| Crystal | Space group | System | Functional | Mean IS (vs. metallic Ru) [mm/s] |
|---|---|---|---|---|
| Ir12MnRu3 | #123 | 99Ru Mössbauer spectrum | DFT-r2SCAN | -0.19 |
| Ta6FeRu5 | Immm | 99Ru Mössbauer spectrum | DFT-r2SCAN | 0.01 |